Al2FeLi3O6 [C2/m]
functional: DFT-r2SCAN
shear modulus of elasticity: 98 GPa
tensile modulus: 241 GPa

scheelite-type strontium molybdate(VI), (0 0 1) surface plane
functional: DFT-r2SCAN
surface energy per unit area: 0.52 J/m2

Br8Ce2Sn [C2/m]
functional: r2SCAN+rVV10
mean atoms-in-molecules (AIM) charge on Ce: 1.97 e
mean atoms-in-molecules (AIM) charge on Sn: 1.20 e
mean atoms-in-molecules (AIM) charge on Br: -0.64 e

Li2La3AmSb2O12 [P1]
functional: DFT-r2SCAN
effective mass of electrons: 17.00 m_0

F4GaHg [P-1]
functional: rVV10
remark: without LO-TO splitting
ω_max(Γ): 544 1/cm

CaCl8Na2Ru [P2/m]
functional: r2SCAN+rVV10
number of electrons in occupied 4d states per Ru atom: 6.3
barycentre of the filled part of the Ru 4d band referenced to the valence band edge E_v: -3.16 eV
number of electrons in occupied 3p states per Cl atom: 5.5
barycentre of the filled part of the Cl 3p band referenced to the valence band edge E_v: -2.11 eV

N10Si7Sr [Pc], Sr-site Tb, at the chemical potential limit most favorable to the defect
functional: r2SCAN with HSE06 band edges
ΔH_f (E_F = E_VBM + E_g/2): 1.38 eV

As2GdLaO2Zn2 [P4mm]
functional: DFT-r2SCAN
distance to the convex hull: 6 meV atom⁻¹
cohesive energy E_c: 4.83 eV atom⁻¹
volumetric mass density: 6.90 g/cc

BiMnO5P [P-1], calculated at 600 K
functional: r2SCAN+U
lattice thermal conductivity κ_L: 1.6 W/(m K)
lattice thermal conductivity κ_l in the absence of isotopic disorder: 1.6 W/(m K)
lattice thermal conductivity of a polycrystal with 100 nm grains: 1.4 W/(m K)
lattice heat diffusivity: 0.57 mm²/s
volumetric heat capacity at constant volume: 2.82 MJ/(m³ K)
anharmonic phonon linewidth as a percentage of phonon frequency (weighted by heat capacity): 5.8

C11b tungsten silicide
functional: MS2
compression modulus: 235 GPa
experimental value: bulk modulus 222 GPa

MoRhTa2 [Fm-3m]
functional: PBEsol+SOC
superconducting gap parameter Δ: 0.98 meV
relative spread of SC gap values: 61 %
London penetration length: 52 nm
superconducting coherence length: 50 nm
renormalized Sommerfeld coefficient γ_0(1 + λ_ep): 15 mJ/(K² mol of formula units)
DOS at E_F summed over both spin channels: 0.88 per eV per atom

Ni (100)/BaSrTi2O6 (110) [perovskite (100)]
functional: r2SCAN+rVV10
remark: this method failed a lab check: work of separation
interfacial work of separation: 2.25 J/m2

CaO8P2Zr [P-3m1]
functional: r2SCANh+SOC
average volume per atom: 13.1 Å^3/atom

CdMg30O32Zn [P4/mmm]
functional: DFT-r2SCAN
in-plane (ab) electron effective mass: 0.38 m_0
effective electron mass in the c direction: 0.39 m_0

HfTaCr [Imma]
functional: DFT-r2SCAN
reflectance (λ = 450 nm): 56 %
reflectance (λ = 550 nm): 62 %
reflectance (λ = 633 nm): 61 %
reflectance (λ = 650 nm): 61 %

AgCu2O6Sr3 [Cmcm], gap: own, wavelength: 589, thickness: 50
functional: r2SCAN+U with independent particles and r2SCAN+U's gap, where absorption reaches 1 per μm
remark: by direct transitions alone, 0.06 eV above the indirect gap
absorption onset (α = 1 μm⁻¹): 1.04 eV